Computed values

C8H6O4S2W (space group P-1) / r²SCAN+rVV10 / W 5d orbital occupancy per atom 4.9 / VBM-referenced center of mass of the occupied W 5d partial DOS -3.41 eV / H 1s orbital occupancy per atom 0.6 / VBM-referenced center of mass of the occupied H 1s partial DOS -5.05 eV / C 2p orbital occupancy per atom 2.5 / VBM-referenced center of mass of the occupied C 2p partial DOS -5.58 eV